First-principles data

compound  space group  functional  remark  magnetic moment [μB per formula unit]
SnGaTa6  Pm-3  r²SCAN  -  0.00
Sn17Ti5Bi2O48  P1  r2SCANh  -  0.00
CrNb2Ta2N5  C2/m  GGA-PBE  another spin order may be lower  2.53
Li2Zn2SiTe5  C2  r²SCAN  -  0.00
CrCoLiO4  C2/c  r2SCAN+U  -  2.00
LiNbO3-type zinc metagermanate  R3c  HSE  -  0.00
Nd2GeO5  P21/c  r²SCAN  4f moments left out  0.00
Ti3GeO8  Immm  HSE  -  0.00